Simulation summary

As3LaZn3 in Pnma by r2SCAN => Pugh's ductility index (B/G) 1.76, longitudinal sound velocity v_L 4.46 km s⁻¹, shear-wave speed c_s 2.53 km s⁻¹, Debye velocity 2.82 km s⁻¹, Θ_D 302 K, minimum lattice thermal conductivity κ_min 0.69 W/mK
Sc2TiPt9 in P4/mmm by r2SCAN (remark: metallic, and in good metals electrons carry most of the heat) => Pugh's ductility index (B/G) 2.23, longitudinal sound velocity v_L 4.68 km s⁻¹, shear-wave speed c_s 2.48 km s⁻¹, Debye velocity 2.77 km s⁻¹, Θ_D 331 K, minimum lattice thermal conductivity κ_min 0.86 W/mK
Co2MgTi in P4/mmm by r2SCAN (remark: metallic, and in good metals electrons carry most of the heat) => Pugh's ductility index (B/G) 1.39, longitudinal sound velocity v_L 5.98 km s⁻¹, shear-wave speed c_s 3.62 km s⁻¹, Debye velocity 4.00 km s⁻¹, Θ_D 500 K, minimum lattice thermal conductivity κ_min 1.3 W/mK
MnIrPd6 in Fm-3m by r2SCAN (remark: metallic, and in good metals electrons carry most of the heat) => Pugh's ductility index (B/G) 2.78, longitudinal sound velocity v_L 4.82 km s⁻¹, shear-wave speed c_s 2.38 km s⁻¹, Debye velocity 2.67 km s⁻¹, Θ_D 324 K, minimum lattice thermal conductivity κ_min 0.89 W/mK